Simulation summary

HSE06 hybrid DFT predicts that the point defect Sb_Sn in monoclinic Bi3InSn2Se8 in C2/m, #12 has a transition level ε(+/0) measured from the VBM of 0.65 eV and a transition level ε(+/0) measured down from the CBM of 0.00 eV.

r2SCAN meta-GGA gives monoclinic Rh3Ir2Pt4 in C2/m, #12 a real dielectric function ε_1(633 nm) of -29 and a dielectric loss factor ε″ at 633 nm wavelength of 31.